First-principles data

With HSE06, we obtain for a thin (001)-oriented layer of IrNiO4 (about 10 Å thick (on the ordered crystal's own axes), with N for the outermost O) (remark: doubtful) an E_vac − E_CBM of 5.79 eV.
With HSE06, we obtain for the (111) surface of Pb2PdBr6 [P21/c] (ending in Br over Br and Br, from the bulk band edges) an E_vac − E_CBM of 4.84 eV.
With HSE06, we obtain for the (011) surface of CsSmMnSe3 [Cmcm] (ending in Mn over Se, from the bulk band edges) (remark: 4f levels left out) an E_vac − E_CBM of 2.62 eV.
With HSE06, we obtain for the InGa3N4(11-1) surface [Cm] (Ga2N2-terminated, with InGaN2 beneath, from the bulk band edges) an E_vac − E_CBM of 4.21 eV.
Calculations on the NbFeSb half-Heusler(110) surface (NbFeSb-terminated, with NbFeSb beneath, from the bulk band edges) with HSE06 yield an E_vac − E_CBM of 3.12 eV.
Calculations on the Ca2ScGaTe5(010) surface [Cmc21] (Te-terminated, with Te beneath, from the bulk band edges) with HSE06 yield an E_vac − E_CBM of 4.43 eV.
With r2SCAN, we obtain for the RbNa2SbO4(100) surface [I-42m] (11.9 Å film) an E_vac − E_CBM of 3.54 eV.
Calculations on the Mg2Cd2HgTe5(100) surface [Imm2] (9.2 Å film) with r2SCAN yield an E_vac − E_CBM of 3.66 eV.
Calculations on the (11-20) surface of Li4ZnN2 [R-3m] (7.2 Å film) with LDA yield an E_vac − E_CBM of 2.67 eV.
With r2SCAN+rVV10, we obtain for the Cd(NH3)2B6O10N2H6(110) surface [Fdd2] (terminated by H (out of NH4B2O2), with a half layer of O, B, NH3B2O2 (out of NH4B2O2) and H2O2 beneath, from the bulk band edges) an E_vac − E_CBM of 2.17 eV.
With r2SCAN, we obtain for the GeSiS4(110) surface [I-4] (terminated by a half layer of Ge, with S beneath, from the bulk band edges) an E_vac − E_CBM of 3.96 eV.
Calculations on the CsSnSb(11-20) surface [P63mc] (6.7 Å film) with HSE12s yield an E_vac − E_CBM of 2.14 eV.